Within r²SCAN, Ca2RhGa12 (P4/mmm, No. 123) is found to have an energy above the convex hull of 15 meV/atom, an E_coh per atom of 3.30 eV per atom, a DOS at the Fermi level of 0.29 per eV per atom, a Sommerfeld constant without mass enhancement of 10.3 mJ/(mol K²) and a ρ of 5.91 g/cm3. Within r²SCAN, CuAl2O4 (Cm, No. 8) is found to have an energy above the convex hull of 71 meV/atom, an E_coh per atom of 5.72 eV per atom, a DOS at the Fermi level of 0.16 per eV per atom, a Sommerfeld constant without mass enhancement of 2.66 mJ/(mol K²) and a ρ of 4.59 g/cm3. Measurements on CuAl2O4 (Fd-3m) find a density of 4532 kg/m³ (293 K). La2Pd6GeB (R-3m, No. 166) was studied in r²SCAN, where its energy above the convex hull equals 51 meV/atom, its E_coh per atom equals 5.01 eV per atom, its DOS at the Fermi level equals 0.68 per eV per atom, its Sommerfeld constant without mass enhancement equals 16.0 mJ/(mol K²) and its ρ equals 9.01 g/cm3. Within r²SCAN, CrFe5Co6 (Immm, No. 71) is found to have an energy above the convex hull of 39 meV/atom, an E_coh per atom of 4.74 eV per atom, a DOS at the Fermi level of 0.30 per eV per atom, a Sommerfeld constant without mass enhancement of 8.5 mJ/(mol K²) and a ρ of 8.25 g/cm3. Within r²SCAN, TiMoAs2 (P-3m1, No. 164) is found to have an energy above the convex hull of 81 meV/atom, an E_coh per atom of 4.62 eV per atom, a DOS at the Fermi level of 0.46 per eV per atom, a Sommerfeld constant without mass enhancement of 4.36 mJ/(mol K²) and a ρ of 7.40 g/cm3. Ti5Rh6Au (Immm) was studied in r²SCAN, where its energy above the convex hull equals 19 meV/atom, its E_coh per atom equals 5.74 eV per atom, its DOS at the Fermi level equals 0.68 per eV per atom, its Sommerfeld constant without mass enhancement equals 19.2 mJ/(mol K²), its ρ equals 9.84 g/cm3 and its DFT+SOC formation energy equals -0.781 eV per atom. Ba3In2Ga2 (Immm, No. 71) was studied in r²SCAN, where its energy above the convex hull equals 32 meV/atom, its E_coh per atom equals 2.92 eV per atom, its DOS at the Fermi level equals 0.19 per eV per atom, its Sommerfeld constant without mass enhancement equals 3.22 mJ/(mol K²) and its ρ equals 5.11 g/cm3. Within r²SCAN, Co4As3S5 (R3, No. 146) is found to have an energy above the convex hull of 40 meV/atom, an E_coh per atom of 3.96 eV per atom, a DOS at the Fermi level of 0.28 per eV per atom, a Sommerfeld constant without mass enhancement of 7.9 mJ/(mol K²) and a ρ of 6.03 g/cm3. Within r2SCAN+rVV10, CaF (P4/nmm, No. 129) is found to have an energy above the convex hull of 45 meV/atom, an E_coh per atom of 4.72 eV per atom, a DOS at the Fermi level of 0.27 per eV per atom, a Sommerfeld constant without mass enhancement of 1.26 mJ/(mol K²) and a ρ of 2.30 g/cm3. Within r2SCAN+rVV10, Ag2Te3Se4 (C2/c) is found to have an energy above the convex hull of 88 meV/atom, an E_coh per atom of 2.71 eV per atom, a DOS at the Fermi level of 0.35 per eV per atom, a Sommerfeld constant without mass enhancement of 7.47 mJ/(mol K²), a ρ of 6.08 g/cm3 and a DFT+SOC formation energy of 0.028 eV per atom. Nb2SeBr3 (C2/m, No. 12) was studied in r2SCAN+rVV10, where its energy above the convex hull equals 12 meV/atom, its E_coh per atom equals 4.52 eV per atom, its DOS at the Fermi level equals 0.11 per eV per atom, its Sommerfeld constant without mass enhancement equals 1.56 mJ/(mol K²) and its ρ equals 5.78 g/cm3. Within r²SCAN, CuSn2S4 (Fd-3m, No. 227) is found to have an energy above the convex hull of 46 meV/atom, an E_coh per atom of 3.60 eV per atom, a DOS at the Fermi level of 0.41 per eV per atom, a Sommerfeld constant without mass enhancement of 6.79 mJ/(mol K²), a ρ of 4.80 g/cm3 and a DFT+SOC formation energy of -0.419 eV per atom. Within r²SCAN, Hf27P16 (Immm) is found to have an energy above the convex hull of 19 meV/atom, an E_coh per atom of 6.43 eV per atom, a DOS at the Fermi level of 0.41 per eV per atom, a Sommerfeld constant without mass enhancement of 41.3 mJ/(mol K²), a ρ of 11.68 g/cm3 and a DFT+SOC formation energy of -1.176 eV per atom. Within r²SCAN, Sc2PtAl (P4/mmm) is found to have an energy above the convex hull of 66 meV/atom, an E_coh per atom of 5.24 eV per atom, a DOS at the Fermi level of 0.34 per eV per atom, a Sommerfeld constant without mass enhancement of 3.20 mJ/(mol K²), a ρ of 7.03 g/cm3 and a DFT+SOC formation energy of -0.898 eV per atom. Within r²SCAN, Rh2InGe (Pmmn, No. 59) is found to have an energy above the convex hull of 41 meV/atom, an E_coh per atom of 4.79 eV per atom, a DOS at the Fermi level of 0.35 per eV per atom, a Sommerfeld constant without mass enhancement of 3.28 mJ/(mol K²) and a ρ of 9.51 g/cm3. Within r²SCAN, ScPd2Pb (Fm-3m) is found to have an energy above the convex hull of 9 meV/atom, an E_coh per atom of 4.46 eV per atom, a DOS at the Fermi level of 0.44 per eV per atom, a Sommerfeld constant without mass enhancement of 4.16 mJ/(mol K²), a ρ of 10.56 g/cm3 and a DFT+SOC formation energy of -0.680 eV per atom. ZrPt (Pnma) was studied in r²SCAN, where its energy above the convex hull equals 17 meV/atom, its E_coh per atom equals 6.88 eV per atom, its DOS at the Fermi level equals 0.65 per eV per atom, its Sommerfeld constant without mass enhancement equals 3.06 mJ/(mol K²), its ρ equals 12.43 g/cm3 and its DFT+SOC formation energy equals -1.186 eV per atom. Experiment gives ZrPt (Cmcm) a formation enthalpy of -190 kJ/mol. Zr3Ir2AuZn3 (P-62m, No. 189) was studied in r²SCAN, where its energy above the convex hull equals 12 meV/atom, its E_coh per atom equals 5.06 eV per atom, its DOS at the Fermi level equals 0.51 per eV per atom, its Sommerfeld constant without mass enhancement equals 10.89 mJ/(mol K²), its ρ equals 11.22 g/cm3 and its DFT+SOC formation energy equals -0.715 eV per atom. Within r²SCAN, FePt2 (Immm) is found to have an energy above the convex hull of 33 meV/atom, an E_coh per atom of 5.62 eV per atom, a DOS at the Fermi level of 0.57 per eV per atom, a Sommerfeld constant without mass enhancement of 4.02 mJ/(mol K²), a ρ of 17.05 g/cm3 and a DFT+SOC formation energy of -0.262 eV per atom. YAu2GaAl (P4/nmm) was studied in r²SCAN, where its energy above the convex hull equals 0.0 meV/atom, its E_coh per atom equals 4.22 eV per atom, its DOS at the Fermi level equals 0.42 per eV per atom, its Sommerfeld constant without mass enhancement equals 4.90 mJ/(mol K²), its ρ equals 9.86 g/cm3 and its DFT+SOC formation energy equals -0.768 eV per atom. Within r²SCAN, Zr2TiAgO (P4/mmm) is found to have an energy above the convex hull of 103 meV/atom, an E_coh per atom of 5.50 eV per atom, a DOS at the Fermi level of 0.60 per eV per atom, a Sommerfeld constant without mass enhancement of 7.10 mJ/(mol K²) and a ρ of 7.14 g/cm3. Within r²SCAN, Sc4Cu2ZnAl (R-3m, No. 166) is found to have an energy above the convex hull of 25 meV/atom, an E_coh per atom of 3.96 eV per atom, a DOS at the Fermi level of 0.70 per eV per atom, a Sommerfeld constant without mass enhancement of 13.20 mJ/(mol K²) and a ρ of 4.59 g/cm3. Within r²SCAN, PrCuIn (P-62m, No. 189) is found to have an energy above the convex hull of 0.0 meV/atom, a DOS at the Fermi level of 0.61 per eV per atom, a Sommerfeld constant without mass enhancement of 4.29 mJ/(mol K²) and a ρ of 7.74 g/cm3. TiNb4Zn (P4/mmm, No. 123) was studied in r²SCAN, where its energy above the convex hull equals 100 meV/atom, its E_coh per atom equals 5.30 eV per atom, its DOS at the Fermi level equals 1.28 per eV per atom, its Sommerfeld constant without mass enhancement equals 18.12 mJ/(mol K²) and its ρ equals 7.80 g/cm3. Pd3AuBi2Sb6 (R-3) was studied in r²SCAN, where its energy above the convex hull equals 25 meV/atom, its E_coh per atom equals 3.20 eV per atom, its DOS at the Fermi level equals 0.33 per eV per atom, its Sommerfeld constant without mass enhancement equals 9.5 mJ/(mol K²), its ρ equals 9.48 g/cm3 and its DFT+SOC formation energy equals -0.230 eV per atom. NdMo6S8 (R-3) was studied in r²SCAN, where its energy above the convex hull equals 0.0 meV/atom, its DOS at the Fermi level equals 0.40 per eV per atom, its Sommerfeld constant without mass enhancement equals 14.0 mJ/(mol K²) and its ρ equals 5.82 g/cm3. Within r²SCAN, HfPdZn2 (F-43m, No. 216) is found to have an energy above the convex hull of 42 meV/atom, an E_coh per atom of 3.79 eV per atom, a DOS at the Fermi level of 0.37 per eV per atom, a Sommerfeld constant without mass enhancement of 3.48 mJ/(mol K²), a ρ of 10.94 g/cm3 and a DFT+SOC formation energy of -0.433 eV per atom. Within r²SCAN, VFeRu2 (Fm-3m) is found to have an energy above the convex hull of 0.0 meV/atom, an E_coh per atom of 5.70 eV per atom, a DOS at the Fermi level of 0.29 per eV per atom, a Sommerfeld constant without mass enhancement of 2.68 mJ/(mol K²) and a ρ of 9.67 g/cm3. Hf3Fe2Pd (P4/mmm, No. 123) was studied in r²SCAN, where its energy above the convex hull equals 64 meV/atom, its E_coh per atom equals 5.74 eV per atom, its DOS at the Fermi level equals 0.50 per eV per atom, its Sommerfeld constant without mass enhancement equals 7.02 mJ/(mol K²), its ρ equals 12.6 g/cm3 and its DFT+SOC formation energy equals -0.330 eV per atom. ZrIrPdZn (F-43m, No. 216) was studied in r²SCAN, where its energy above the convex hull equals 81 meV/atom, its E_coh per atom equals 5.30 eV per atom, its DOS at the Fermi level equals 0.53 per eV per atom, its Sommerfeld constant without mass enhancement equals 5.00 mJ/(mol K²), its ρ equals 11.81 g/cm3 and its DFT+SOC formation energy equals -0.691 eV per atom. Nd2AuP3 (Pnma, No. 62) was studied in r²SCAN (remark: 4f levels left out), where its energy above the convex hull equals 54 meV/atom, its DOS at the Fermi level equals 0.09 per eV per atom, its Sommerfeld constant without mass enhancement equals 1.26 mJ/(mol K²), its ρ equals 7.28 g/cm3 and its DFT+SOC formation energy equals -1.188 eV per atom. Ti2WIn (P4/mmm) was studied in r²SCAN, where its energy above the convex hull equals 0.0 meV/atom, its E_coh per atom equals 5.15 eV per atom, its DOS at the Fermi level equals 0.60 per eV per atom, its Sommerfeld constant without mass enhancement equals 5.68 mJ/(mol K²), its ρ equals 9.41 g/cm3 and its DFT+SOC formation energy equals -0.209 eV per atom.